Simulation summary

Crystal & Symmetry & Method & Remark & Result & measured \\
\hline
amorphous Co75B12Mo8Ga5 & - & r2SCAN meta-GGA & a learned potential made the glass; some cells are partly ordered & density 8.72 g/cm³ & - \\
Ca$_2$Bi & I4/mmm & r²SCAN+rVV10 & - & density 4.91 g/cm³; energy above competing phases -6 meV/atom; cohesive energy 3.26 eV/atom & - \\
InSiS$_3$ & R$\bar{3}$ & r²SCAN+rVV10 & - & density 3.65 g/cm³; energy above competing phases -4 meV/atom; cohesive energy 4.08 eV/atom & - \\
CaLaMgTaO6 & Pc & r2SCAN meta-GGA & - & density 6.47 g/cm³; energy above competing phases -23 meV/atom; cohesive energy 6.67 eV/atom & - \\
SrMg2Pd & Cmcm & r2SCAN meta-GGA & - & density 3.98 g/cm³; energy above competing phases -16 meV/atom; cohesive energy 2.78 eV/atom; states at Fermi level 0.60 per eV per atom & - \\
CaAg$_2$IrF$_8$ & P2/m & r2SCAN meta-GGA & - & density 5.96 g/cm³ & - \\
Ba$_3$RhSe$_5$ & P6$_3$/mcm & r2SCAN meta-GGA & - & density 5.92 g/cm³; energy above competing phases 301 meV/atom; cohesive energy 4.15 eV/atom; states at Fermi level 0.64 per eV per atom & - \\
Mn$_3$WN$_4$ & P$\bar{4}$3m & r2SCAN meta-GGA & - & density 6.75 g/cm³; cohesive energy 5.23 eV/atom & - \\
non-crystalline Te$_{56}$Sb$_{25}$Si$_{11}$Ge$_8$ & - & a learned potential & - & density 5.316 g/cm³; number density 28.892 atoms/nm³; mean coordination 2.902 & - \\
Y3Rh2Ir & P4/mmm & r2SCAN meta-GGA & - & density 9.22 g/cm³ & - \\
CrTi$_{23}$O$_{48}$ & Cm & r2SCAN meta-GGA & - & density 3.74 g/cm³; energy above competing phases 10 meV/atom; cohesive energy 6.71 eV/atom & - \\
MoB2 & R-3m & optB86b-vdW & - & density 6.81 g/cm³; energy above competing phases 99 meV/atom; states at Fermi level 0.14 per eV per atom & MoB2 (phase not stated): density 7.7 g/cm³ \\
non-crystalline Si$_{0.7}$Mg$_{0.3}$O$_{1.02}$N$_{0.46}$ & - & r²SCAN+rVV10 & a learned potential made the glass & density 2.80 g/cm³ & - \\
LiSbTeO6 & R3 & r2SCAN meta-GGA & - & density 5.92 g/cm³; cohesive energy 4.03 eV/atom & - \\
non-crystalline Te$_{60}$Se$_{27}$Ge$_{13}$ & - & r²SCAN+rVV10 & a learned potential made the glass & density 5.173 g/cm³; Young's modulus 17.541 GPa; mean coordination 2.347; mean bond length 2.618 Å; formation energy 0.009 eV/atom & - \\
Sb2TeS2 & R3m & vdW-DF-cx & - & density 5.52 g/cm³; energy above competing phases 22 meV/atom & - \\